{"compound": "ZrNbN2", "space_group": "P4/mmm", "method": "HSE06", "average volume per atom [A^3/atom]": 11.2}
{"compound": "Ni₂IrGa", "space_group": "No. 123", "method": "r²SCAN", "reflectance (λ = 450 nm) [%]": 58, "reflectance (λ = 550 nm) [%]": 59, "reflectance (λ = 633 nm) [%]": 56, "reflectance (λ = 650 nm) [%]": 57}
{"compound": "Ta₆IrSn", "space_group": "No. 200", "method": "r²SCAN", "interband contribution to ε_2 at 0.5 eV": 86, "interband contribution to ε_2 at 0.75 eV": 45, "interband contribution to ε_2 at 1 eV": 29, "interband contribution to ε_2 at 1.25 eV": 38, "interband contribution to ε_2 at 1.5 eV": 44, "interband contribution to ε_2 at 2 eV": 38}
{"compound": "Fe7Ga3", "space_group": "C2/m", "method": "r2SCAN+DMFT at 600 K with a fixed double counting", "change in resistivity ρ on lowering the assumed scattering rate from Γ to Γ/10 [%]": 4, "thermoelectric power factor S²σ of the paramagnetic phase at 600 K from DMFT [μW/(cm K²)]": 0.1, "electronic thermal conductivity κ_e in the paramagnetic state at 600 K from DMFT [W m-1 K-1]": 11.0}
{"compound": "Rb₂Mn(HPO₄)(H₂PO₄)F₂", "space_group": "No. 4", "method": "r2SCAN+U", "remark": "the magnetic order is undecided", "maximum local magnetic moment [μB]": 3.28, "volume magnetization μ_0M [T]": 0.21, "energy change from FM to the most stable non-FM ordering [meV per magnetic atom]": 0.0}
{"compound": "Si₁₅C₅₁O₅H₂₉ glass (2.197 g/cm3)", "method": "r2SCAN+rVV10", "remark": "a learned potential made the glass", "pressure [GPa]": 3.5}
{"compound": "ordered W₀.₇₅Mo₀.₂₅S₂", "space_group": "No. 187", "method": "r2SCAN+rVV10", "pressure coefficient of the band gap dE_g/dP [meV/GPa]": -32.1, "computed volume deformation potential of the band gap a_V [eV]": 1.32, "computed volume deformation potential of the minimum direct band gap [eV]": -0.82, "inverse volume compressibility [GPa]": 41.2}
{"compound": "AuGa₄Te₇", "space_group": "No. 31", "method": "r2SCAN+rVV10", "energy above hull (E_hull) [meV/atom]": 93, "cohesive energy [eV per atom]": 3.03, "density ρ [g cm⁻³]": 5.66, "formation energy with SOC [eV per atom]": -0.231}
{"compound": "ZrOs2", "space_group": "P63/mmc", "method": "r²SCAN", "shear modulus [GPa]": 97.4, "tensile modulus [GPa]": 262, "Poisson's ratio σ": 0.34, "density ρ [g cm⁻³]": 15.6, "inverse volume compressibility [GPa]": 280, "Ranganathan–Ostoja-Starzewski anisotropy index": 0.13}
{"compound": "MgPd₂", "space_group": "No. 227", "method": "optB86b-vdW", "remark": "doubtful", "electronic DOS in a window of about ±0.2 eV centered on the Fermi energy [states/eV per atom]": 0.580}
{"compound": "SbAs₃Se₆", "space_group": "No. 11", "method": "r2SCAN + spin-orbit coupling", "remark": "The undoped crystal's own electrons and holes change the coefficient by 10 μV/K or more up to 10¹⁸ per cm³ at 600 K and up to 10¹⁹ at 900 K, and the second set's often at heavier doping and lower temperature too. Those values, of which some even have their sign reversed, hang on the gap, and on giving electrons and holes the same relaxation time. r2SCAN usually makes a gap too narrow. HSE06 gives these bands a gap of 0.91 eV", "intrinsic conductivity per relaxation time σ/τ at 300 K along the least conductive axis [×10¹⁸ per Ω m s]": 4.7e-06, "intrinsic conductivity per relaxation time σ/τ at 600 K along the least conductive axis [×10¹⁸ per Ω m s]": 0.0044, "intrinsic conductivity per relaxation time σ/τ at 900 K along the least conductive axis [×10¹⁸ per Ω m s]": 0.051}
{"compound": "Y₆C₃SeS₂", "space_group": "No. 12", "method": "PBEsol", "electronic DOS in a window of about ±0.4 eV centered on the Fermi energy [states/eV per atom]": 0.174, "Voigt–Reuss–Hill shear modulus [GPa]": 77.04, "isotropic Young's modulus in the Voigt–Reuss–Hill (VRH) scheme [GPa]": 187.0, "frequency of the highest optical mode at Γ in the computed cell [cm^-1]": 465.6, "energy of mixing ΔE_mix (reference states: Y₂CS and Y₂CSe, both in space group R-3m) [meV/atom]": 5.231, "ν_H": 0.213}
{"compound": "Mg₃Cd₂HgTe₆", "space_group": "No. 156", "method": "HSE06", "lowest optical phonon frequency at Γ (imaginary shown as negative) [cm^-1]": 18.35}
{"compound": "hexagonal GaN (11-20)/tetragonal Si₃Ge (112) [diamond structure (110)] heterostructure", "method": "r2SCAN+rVV10 with HSE06 band edges", "VBO (GaN − Si₃Ge) [eV]": -1.88, "CBO (GaN − Si₃Ge) [eV]": 0.50}
{"compound": "Li₂NiP₄O₁₂", "space_group": "No. 9", "method": "r2SCAN+U", "minimum phosphorus–oxygen bond distance d_min [angstrom]": 1.47, "minimum lithium–oxygen bond distance d_min [angstrom]": 1.92, "minimum nickel–oxygen bond distance d_min [angstrom]": 2.02}
{"compound": "C₄H₆N₂O₃", "space_group": "No. 19", "method": "HSE06", "computed electronic band gap [eV]": 4.93}
{"compound": "Sr2Cu4GaSn3", "space_group": "P-4m2", "system": "neutral Ga-on-Sn antisite (4-fold site), 30-atom cell, from the pure elements", "method": "TM", "remark": "doubtful: it includes the strain energy of another functional's geometry", "E_f [eV]": 0.35}
{"compound": "NiPd₁₂Pt₃", "space_group": "No. 123", "method": "r²SCAN", "orbital-resolved DOS at E_F for Ni 3d (eV⁻¹ per Ni atom)": 1.71, "orbital-resolved DOS at E_F for Pd 4d (eV⁻¹ per Pd atom)": 1.16, "orbital-resolved DOS at E_F for Pt 5d (eV⁻¹ per Pt atom)": 1.37}
{"compound": "WCo₃", "space_group": "No. 166", "system": "at the lattice parameters of NbCo₃", "method": "PBEsol", "magnetic moment per atom [μB per atom]": 0.19}
{"compound": "Si₀.₅₃₁₂₅Ge₀.₄₆₈₇₅/Si₀.₈₄₃₇₅Ge₀.₁₅₆₂₅ heterostructure, pseudomorphic on Si₀.₅₃₁₂₅Ge₀.₄₆₈₇₅(001)", "method": "HSE06 + spin-orbit coupling", "CBO (Si₀.₈₄₃₇₅Ge₀.₁₅₆₂₅ − Si₀.₅₃₁₂₅Ge₀.₄₆₈₇₅) [eV]": -0.282, "VBO (Si₀.₅₃₁₂₅Ge₀.₄₆₈₇₅ − Si₀.₈₄₃₇₅Ge₀.₁₅₆₂₅) [eV]": 0.177, "computed energy gap of Si₀.₅₃₁₂₅Ge₀.₄₆₈₇₅ [eV]": 0.975, "computed energy gap of Si₀.₈₄₃₇₅Ge₀.₁₅₆₂₅ [eV]": 0.870}
{"compound": "SrCa2LaNi", "space_group": "P4/mmm", "method": "HSE06", "lowest optical phonon frequency at Γ (imaginary shown as negative) [cm^-1]": 58.49}
{"compound": "Ga₃Se₄", "space_group": "No. 215", "method": "r2SCAN+rVV10", "density ρ [g cm⁻³]": 4.93, "decomposition energy (negative if stable) [meV/atom]": 141, "cohesive energy [eV per atom]": 3.39, "DOS at E_F [per eV per atom]": 0.36}
{"compound": "(110)-oriented LaCN₂F surface", "space_group": "No. 11", "system": "thickness t = 6.3 Å", "method": "rev-vdW-DF2", "remark": "doubtful: the cells may differ in a second way, such as a distortion that only some of them made, so their differences needn't come from the stated change", "E_vac − E_CBM [eV]": 2.05}
{"compound": "BaMoO₄", "space_group": "No. 141", "method": "r2SCAN+rVV10", "electron effective mass m* [m₀]": 1.07}
{"compound": "TiPtSTe₃", "space_group": "No. 6", "method": "vdW-DF2", "remark": "doubtful: it includes the strain energy of another functional's geometry", "enthalpy of formation [eV per atom]": -0.47}
{"compound": "Zr₄NiPd", "space_group": "No. 65", "method": "r²SCAN", "EFG V_zz (Ni) [×10²¹ V/m²]": -1.92, "EFG asymmetry (Ni)": 0.06, "Ni quadrupolar coupling magnitude [MHz]": 7.53, "highest zero-field quadrupole resonance frequency of the Ni nuclei [MHz]": 3.77, "EFG V_zz (Pd) [×10²¹ V/m²]": -5.12, "EFG asymmetry (Pd)": 0.02}
{"compound": "BaIn2Sn3", "space_group": "C2/m", "method": "r²SCAN", "total DOS at the Fermi energy calculated with SOC [per eV per atom]": 0.42}
{"compound": "CuMgP2O7", "space_group": "P-1", "system": "at 600 K", "method": "r²SCAN", "100 × F_cubic/F_harmonic at classical thermal displacements": 19, "percentage contribution of four-phonon processes to the scattering of heat-carrying phonons": 24, "coherences' conductivity κ_C as a percentage of total lattice thermal conductivity": 30}
{"compound": "Sn₃S₄", "space_group": "No. 166", "method": "r2SCAN+rVV10", "shear modulus [GPa]": 17.9, "tensile modulus [GPa]": 46.9, "Poisson's ratio σ": 0.31, "density ρ [g cm⁻³]": 4.89, "inverse volume compressibility [GPa]": 40.1, "Ranganathan–Ostoja-Starzewski anisotropy index": 1.2}
{"compound": "Hg3Zn2Te5", "space_group": "I-4m2", "system": "+2.4% uniaxial strain along [001]", "method": "Stillinger-Weber (force field)", "average volume per atom [A^3/atom]": 31.7}
{"compound": "Sc2MgRuC", "space_group": "P4/mmm", "method": "r²SCAN", "interband contribution to ε_2 at 3 eV": 12, "interband contribution to ε_2 at 5 eV": 7.9}
{"compound": "ZrNiGe", "space_group": "P63mc", "method": "r2SCAN+rVV10", "enthalpy of formation [eV per atom]": -0.85}